With r2SCAN meta-GGA, we obtain for the (011) surface of Zr3PdPt2In2Ga [Amm2] (ending in half a plane of In over Pt) a work function of 4.53 eV.
Calculations on the (10-11) facet of rhombohedral MnPt<sub>2</sub>Al<sub>4</sub> [R-3m] (10.8 Å thick) with DFT-LDA yield a work function of 4.55 eV.
Calculations on a sheet of RhNi3Se8 [P-3m1] (2 layers) with optB86b-vdW yield a work function of 5.38 eV.
With r2SCAN meta-GGA, we obtain for the (01-12) surface of La2Ni3Ru [R-3m] (ending in La over NiRu) a work function of 2.17 eV.
Calculations on the (11-20) facet of rhombohedral In<sub>3</sub>Te<sub>2</sub> [R-3m] (6.5 Å thick) with r2SCAN meta-GGA yield a work function of 4.26 eV.
Calculations on the (310) facet of tetragonal VMn<sub>4</sub>B<sub>3</sub> [I4/mcm] with r2SCAN meta-GGA yield a work function of 4.09 eV.
Calculations on the (314) facet of tetragonal V<sub>5</sub>Ru<sub>2</sub>Os [I4/mmm] with r2SCAN+rVV10 yield a work function of 4.23 eV.
Calculations on the (100) facet of monoclinic Y<sub>4</sub>Co<sub>2</sub>InGe<sub>4</sub> [C2/m] (Ge termination above Y) with r2SCAN meta-GGA yield a work function of 3.62 eV.
Calculations on the (001) surface of YB2C2 [P4/mbm] with r2SCAN meta-GGA yield a work function of 3.29 eV.
Calculations on the (001) surface of SmCoSi2 [Cmcm] (ending in SmCoSi2 over SmCoSi2) with r2SCAN meta-GGA yield a work function of 4.00 eV.
Calculations on the (010) facet of orthorhombic Sc<sub>2</sub>HfSe<sub>4</sub> [Cmmm] with r2SCAN meta-GGA yield a work function of 4.09 eV.
With r2SCAN meta-GGA, we obtain for the (011) facet of orthorhombic Lu<sub>6</sub>Ni<sub>2</sub>Ga [Immm] (without spin polarization) a work function of 3.37 eV.
With r2SCAN meta-GGA, we obtain for the (10-11) surface of Ti6Ge2C [P-3m1] a work function of 4.05 eV.
With r2SCAN meta-GGA, we obtain for the (010) surface of Ag3ZnIn [P21/m] a work function of 4.46 eV.
Calculations on the (100) facet of tetragonal SrCuRhSb<sub>2</sub> [P4/nmm] (6.8 Å thick) with r2SCAN meta-GGA yield a work function of 3.91 eV.
With r2SCAN+rVV10, we obtain for the (01-18) surface of Sc4Sb3Se [R-3m] a work function of 3.88 eV.